Computed values

## tetragonal KMg4AsP2 (P4/mmm)
hybrid DFT (HSE06) results
calculated least direct gap: 2.11 eV
calculated band gap with spin-orbit coupling: 1.70 eV

## orthorhombic SrTaO3 (Pnma), 600 K
DFT (r2SCAN) results
frequency below which heat is carried in 100 nm grains (50%): 146 cm-1
frequency below which heat is carried in 100 nm grains (90%): 411 cm-1

## triclinic ordered BeSi0.5Ge0.5P1.5Sb0.5 (P1)
DFT (PBEsol) results
remark: doubtful: the gap is so narrow that the bands may be inverted
hole mass (harmonic mean over directions): 0.227 m_e

## P63/mmc CuS(0001) on F-43m BN(110)
r²SCAN+rVV10 results
shortest distance across: 2.04 Å

## orthorhombic SrAuZn2Al (Imm2)
DFT (r2SCAN) results
elastic constant (C44): 38.5 GPa
elastic constant (C55): 33.3 GPa
elastic constant (C66): 19.9 GPa

## tetragonal Y2Sc6O (I4/mmm)
DFT (r2SCAN) results
field gradient Vzz (Y): 0.13 ×10²¹ V/m²
field gradient's asymmetry (Y): 0.00
field gradient Vzz (O): 0.91 ×10²¹ V/m²
field gradient's asymmetry (O): 0.00
quadrupole coupling size (O): 0.566 MHz
highest NQR line (O): 0.170 MHz

## CdTlSbTe (R3m)
WC results
density of states within about 0.2 eV of the Fermi level: 0.053 states/eV per atom

## orthorhombic CaAg2Au (Cmcm)
DFT (r2SCAN) results
absorption of a small sphere in water (400 to 700 nm): 29 μm²/μm³
absorption of a small sphere in water (700 to 1350 nm): 3.9 μm²/μm³

## orthorhombic KZnAuSe2 (Cmme)
r²SCAN+rVV10 shifted to the HSE06 gap results
refractive index at long wavelengths: 2.44
electronic permittivity: 5.94
refractive index at 589 nm: 2.64
birefringence at long wavelengths: 0.164
birefringence at 589 nm: 0.299
onset of direct absorption at 1 per μm: 2.60 eV

## Sc6MgHf (P4/mmm)
DFT (r2SCAN) results
states at the Fermi level: 1.01 per eV per atom

## monoclinic Ba2ErCl7(001) (P2_1/c), Cl-terminated, with Ba, Cl and Cl beneath, from the bulk band edges
hybrid DFT (HSE06) results
remark: 4f levels left out
surface electron affinity: 1.19 eV

## monoclinic Ba3Zn4Ga2 (C2/m), neutral Ga-on-Zn antisite defect (GaZn) (next to 2 Ga and 1 Zn), 27-atom supercell, elemental reference states
DFT (r2SCAN) results
formation energy: -0.60 eV

## TiAl3, (111) surface slab, roughly 9 Å in thickness, outermost Al sites occupied by Pt
DFT (LDA) results
work function: 4.72 eV

## monoclinic Zr2Pd3Au4 (C2/m)
DFT (r2SCAN) results
elastic constant (C46): -7.5 GPa

## monoclinic TlIn2UCl8 (P2/m)
hybrid DFT (HSE06) results
calculated least direct gap: 1.21 eV

## orthorhombic W3Mn (Cmmm)
r²SCAN+rVV10 results
formation energy: 0.09 eV per atom